Calculations on Ba2ZrS4 (I4/mmm) with DD-r2SCANH with spin-orbit coupling yield a smallest vertical gap relative to the band gap E_g, both from DD-r2SCANH of 0.11 eV. With r2SCAN, we obtain for Mg2Tb Laves phase a ρλ along the worst axis of 19.7 ×10⁻¹⁶ Ω m². With r2SCAN+rVV10 with HSE06 band edges, we obtain for Ga vacancy in HgGa4Sb4Te (R3m) (site 3a at 0 0 0.2, in the growth that favours it most) a formation energy E_f of the defect with charge +1 for a Fermi level at the top of the valence band of 2.59 eV, a formation energy E_f of the defect with charge 0 for a Fermi level at the top of the valence band of 2.21 eV, a formation energy E_f of the defect with charge -1 for a Fermi level at the top of the valence band of 2.23 eV, a formation energy E_f of the defect with charge -2 for a Fermi level at the top of the valence band of 2.38 eV and a formation energy E_f of the defect with charge -3 for a Fermi level at the top of the valence band of 2.76 eV. Calculations on a dilute Si dopant in α-molybdenum monoboride with r2SCAN (remark: it replaces B) yield a ΔH_soln (at solute saturation) of 1.66 eV and a misfit volume ΔV of 7.6 Å³ per solute atom.